Calculated properties

At the r²SCAN+rVV10 level, a-Al-Si-O-N (cation ratio Al:Si = 88:12, N/(N+O) = 0.16) (remark: a learned potential made the glass; this method failed its lab check; its conductivities tend to be low) shows a vibrational thermal conductivity at 600 K in the Allen–Feldman model of 1.76 W m-1 K-1.